First-principles data

MoO2(HPO4)·H2O [P21/m] by r2SCAN+rVV10 => hull distance 0.0 meV/atom, cohesive energy Ec 4.84 eV/atom, density ρ 2.92 g/cm3
Pt2SnS6 [C2/m, no. 12], S_{Sn} defect by r2SCAN+rVV10 with HSE06 band edges (remark: further charges may be stable) => no. of unpaired electrons for defect charge +2 0.00, no. of unpaired electrons for defect charge +1 1, no. of unpaired electrons for defect charge 0 0.00
Sc5IrPd4 [P4/mmm, no. 123] by r²SCAN => magnetic moment 0.00 μ_B/atom
AgCrSnSe2S2 [Imm2] by r²SCAN => hull distance 12 meV/atom, cohesive energy Ec 3.54 eV/atom, density ρ 5.34 g/cm3, ΔEf with SOC -0.594 eV/atom
TiVZn4 [P4/mmm, no. 123] by r²SCAN => plasma frequency ωp 3.20 eV, Fermi-surface rms average of vF 4.24 ×10⁵ m/s, electrical resistivity times electron MFP 23.6 ×10⁻¹⁶ Ω m², ħω_p,min 2.82 eV, largest principal plasma frequency 3.38 eV, ρ0λ along the best axis 20.5 ×10⁻¹⁶ Ω m²
SrPaO2N [I4/mcm, no. 140] by r²SCAN => N NQCC (absolute value) 1.52 MHz, maximum nitrogen nuclear quadrupole resonance (NQR) frequency 1.14 MHz
ordered zincblende Si0.5Ge0.5, interstitial tantalum diffusion, q=+1, unpaired electrons: 2 by r²SCAN => migration energy for three-dimensional diffusion 2.03 eV
wurtzite GaP [P63mc] by r²SCAN (remark: signs depend on the cell's orientation) => piezoelectric charge constant (d15) 0.3 pC/N, piezoelectric charge constant (d31) 0.3 pC/N, piezoelectric charge constant (d33) -1.1 pC/N